DFT results

[r2SCAN+rVV10] Rb₃Ca₂Br₇ (No. 139): net magnetic moment = 0.00 μB per formula unit